Simulation summary

Crystal, Symmetry, System, Method, Result
C18H15CrNO3, No. 2, "C vacancy (VC), crystallographic site 2i, (x, y, z) = (0.01, 0.17, 0.91)", DD-RSH-CAM, transition level above valence band (0/-1) 4.63 eV; transition level below conduction band (0/-1) 1.13 eV; transition level above valence band (-1/-2) 4.74 eV; transition level below conduction band (-1/-2) 1.02 eV
SnS1.872O0.128, P-3m1, random alloy, r²SCAN+rVV10, mixing energy 16.1 meV/atom; interaction parameter 0.404 eV per shared site; density 4.40 g/cm³; volume above Vegard's law 1.8 %